KTlCu2F6 (Fm-3m, No. 225) by r²SCAN → net magnetic moment 0.2 μB per atom
Cr2Mo4O9 (P-3c1) by HSE → formation energy -1.9 eV per atom
CdGeAs2 (C2) by vdW-DF-cx → density of states within about 0.4 eV of the Fermi level 0.238 states/eV per atom
molybdic anhydride (Pc, No. 7) by r²SCAN → elastic constant (C46) -6.0 GPa
SrCuScSe2S (Cmcm, No. 63), H interstitial by r2SCAN with HSE06 band edges → zero phonon line (hole capture at charge -1) 1.01 eV, relaxation energy (hole capture at charge -1) 0.53 eV, mean phonon energy (hole capture at charge -1) 58 meV, lower bound on the Huang Rhys factor (hole capture at charge -1) 9.1, classical barrier to nonradiative capture (hole capture at charge -1) 0.11 eV, emission peak if radiative (hole capture at charge -1) 0.48 eV
amorphous H48Si30N22 at 2.353 g/cm³ by r2SCAN+rVV10 (remark: a learned potential made the glass; the glass is under strong stress) → Cahill-Pohl minimum thermal conductivity at 300 K 1.6 W/(m K), Cahill-Pohl minimum thermal conductivity at high temperature 2.2 W/(m K), longitudinal speed of sound 7.96 km/s, transverse speed of sound 4.23 km/s
α′-Ag3In (Pm-3m, No. 221), +5.4% shear strain between [110] and [001] by HSE → lowest optical phonon at the zone centre (negative if imaginary) 86.18 cm⁻¹
TiPtS2Se2 (P3m1) by HSE06+D3(BJ) → volume 19 Å³ per atom
RbCu3S2 (C2/m, No. 12), holes in the valence band by HSE06 + spin-orbit coupling → Seebeck coefficient at 600 K (doping 1e+18 per cm³) 667 μV/K, Seebeck coefficient at 600 K (doping 1e+19 per cm³) 468 μV/K, Seebeck coefficient at 600 K (doping 1e+20 per cm³) 270 μV/K, Seebeck coefficient at 600 K (doping 1e+21 per cm³) 81 μV/K
TbNi4Si (Cmmm, No. 65) by r²SCAN → resistivity at 300 K (a) 20 μΩ cm, resistivity at 300 K (b) 12 μΩ cm, resistivity at 300 K (c) 16 μΩ cm
LaFe2Al2B (P4/mmm) by r2SCAN + spin-orbit coupling → magnetic anisotropy constant 0.62 MJ/m³
La2Sc3Ga4 (P21/c, No. 14) by r²SCAN → plasma frequency 1.55 eV, rms Fermi velocity 1.90 ×10⁵ m/s, resistivity times mean free path 41.9 ×10⁻¹⁶ Ω m², lowest plasma frequency 1.22 eV, highest plasma frequency 1.70 eV, resistivity times mean free path along best axis 35.7 ×10⁻¹⁶ Ω m²